First-principles data

r2SCAN with HSE06 band edges run on crystalline Al3V electrode on a-Al2O3, interfacial oxygen 7 nm⁻² (remark: a learned potential made the glass; doubtful) finished: p-type barrier height = 4.733 eV
r2SCAN with HSE06 band edges run on largely disordered Tl3Ir electrode on a-HfO2, interfacial oxygen 4.5 nm⁻² (remark: a learned potential made the glass; doubtful) finished: p-type barrier height = 2.97 eV
r2SCAN with hybrid band edges run on a-Ga0.7Sc0.3O1.5 in contact with GaN (remark: a learned potential made the glass) finished: valence band offset Ev(GaN) − Ev(Ga0.7Sc0.3O1.5) = 1.16 eV
r2SCAN with HSE06 band edges run on Ru3Fe on amorphous SiO2 (remark: a learned potential made the glass; doubtful) finished: p-type barrier height = 4.706 eV
r2SCAN with HSE06 band edges run on Sb3Mo on amorphous ZrO2 (remark: a learned potential made the glass; doubtful) finished: p-type barrier height = 3.267 eV
r2SCAN+rVV10 with HSE06 band edges run on monolayer BiOI on VTe2 (remark: this method failed a lab check: a barrier's change between two contacts, against spectra) finished: p-type barrier height = 2.046 eV
r2SCAN with HSE06 band edges run on Ta3Si electrode on a-ZrO2 (remark: a learned potential made the glass; doubtful) finished: p-type barrier height = 3.874 eV
r2SCAN with HSE06 band edges run on CdHf on amorphous SiO2 (remark: a learned potential made the glass; doubtful) finished: p-type barrier height = 5.56 eV
r2SCAN with HSE06 band edges run on W3Ba electrode on a-Al2O3 (remark: a learned potential made the glass; doubtful) finished: p-type barrier height = 5.12 eV
r2SCAN with HSE06 band edges run on MoNb electrode on a-ZrO2 (remark: a learned potential made the glass; doubtful) finished: p-type barrier height = 3.98 eV
r2SCAN with hybrid band edges run on a-Al0.7Sn0.3O1.2N0.3 in contact with GaN (remark: a learned potential made the glass) finished: valence band offset Ev(GaN) − Ev(Al0.7Sn0.3O1.2N0.3) = 0.687 eV
r2SCAN with hybrid band edges run on a-Al0.9Si0.1O1.55 in contact with 4H-SiC (remark: a learned potential made the glass) finished: valence band offset Ev(4H-SiC) − Ev(Al0.9Si0.1O1.55) = 3.15 eV
r2SCAN+rVV10 with HSE06 band edges run on monolayer BiOBr on W(110) (remark: this method failed a lab check: a barrier's change between two contacts, against spectra) finished: p-type barrier height = 3.656 eV
r2SCAN+rVV10 with HSE06 band edges run on monolayer Bi2Se3 on VS2 (remark: this method failed a lab check: a barrier's change between two contacts, against spectra) finished: p-type barrier height = 0.827 eV
r2SCAN with HSE06 band edges run on Pb electrode on a-Al2O3 (remark: a learned potential made the glass; doubtful) finished: p-type barrier height = 4.211 eV
r2SCAN with HSE06 band edges run on crystalline Rh3Hf electrode on a-HfO2, interfacial oxygen 7 nm⁻² (remark: a learned potential made the glass; doubtful) finished: p-type barrier height = 3.031 eV